Simulation summary

Calculations on monoclinic K2Y4Cu4Se9 (100) (space group C2/m, no. 12) (top layer a half-occupied layer of Se, then K) with DFT (r2SCAN) yield a direction-averaged surface stress (tensile positive) of -0.1 N/m.

Calculations on triclinic BiMoO3 (space group P-1, no. 2) with r2SCAN+rVV10 yield a density ρ of 8.90 g cm⁻³, an E_hull (compound itself excluded from the hull) of 162 meV per atom and a crystal binding energy relative to isolated atoms of 5.04 eV/atom.

Calculations on rhombohedral Li4Np3VSe8 (space group R-3m, no. 166) with DFT (r2SCAN) yield a 6d-projected local density of states at the Fermi level per eV per neptunium atom of 0.062, a 5f-projected local density of states at the Fermi level per eV per neptunium atom of 0.62, a 3d-projected local density of states at the Fermi level per eV per vanadium atom of 0.50 and a 4p-projected local density of states at the Fermi level per eV per selenium atom of 0.078.

With DFT (r2SCAN), we obtain for LiCo5Al6 (space group Cmmm) a principal EFG component V_zz at the Li site of -0.03 ×10²¹ V/m².